Simulation summary

With DFT (PBEsol), we obtain for BaCd$_{2}$Pd$_{2}$ (I4/mmm) a unit cell volume (10 atoms) of 231.1 Å³. With r2SCAN meta-GGA, we obtain for delafossite CuScO2 (R-3m) a unit cell volume (hexagonal axes, Z = 3) of 153.2 Å³.